Computed values

r2SCAN meta-GGA gives Sc6Au5Zn intermetallic (space group Cmmm) a hyperbolic bandwidth of 0.00 eV and an average imaginary part of the interband relative permittivity (800–2500 nm) of 29.
r2SCAN meta-GGA gives MgNi3Ga2 (space group P63/mmc) a hyperbolic bandwidth of 0.00 eV and an average imaginary part of the interband relative permittivity (800–2500 nm) of 28.
r2SCAN meta-GGA predicts that barium nickel phosphide (BaNi5P3) (space group Cmcm) has a hyperbolic bandwidth of 0.00 eV and an average imaginary part of the interband relative permittivity (800–2500 nm) of 33.
r2SCAN meta-GGA predicts that TaNbCo (space group Fmmm) has a hyperbolic bandwidth of 0.00 eV and an average imaginary part of the interband relative permittivity (800–2500 nm) of 60.